Computed values

Q: What does PBEsol give for ordered In₀.₅Ga₀.₅P₀.₅Sb₀.₂₅As₀.₂₅ [Cm]?
A: The energy per atom referenced to the Pm-ordered phase with 62% unlike pairs is 17.05 meV/atom.